rhombohedral Sb3 Se8 Tl3 V1 in #166 | r²SCAN+rVV10 | net moment per formula unit: 0.00 μB
rhombohedral B2 Mg1 O6 Sn1 in #148 | r²SCAN+rVV10 | net magnetic moment: 0.00 μB per formula unit
triclinic Co3 In3 P4 in #1 | r²SCAN+rVV10 (remark: the magnetic order is undecided) | net moment: 0.3 μB/formula unit
NaCl-type SnSb | r²SCAN+rVV10 | total magnetic moment: 0.00 μB/formula unit
cubic C1 Pa1 Ru3 in #221 | r²SCAN | net magnetic moment: 0.00 μB/formula unit
orthorhombic Ni1 O5 Sr1 Y2 in #33 | r²SCAN+U | magnetic moment per formula unit: 0.00 μB
monoclinic Ba2 O6 Pb1 Te1 in #12 | r²SCAN | magnetic moment: 0.00 μB/formula unit
monoclinic Ba1 Pt2 Sn2 in #11 | r²SCAN | magnetic moment: 0.00 μB per formula unit